Simulation summary

- FrRbS2 (Imm2): r²SCAN+rVV10 energy offset between the first and second valence bands 0.25 eV
- C12H24N10O8Zn (P-1): r²SCAN+rVV10 energy offset between the first and second valence bands 0.46 eV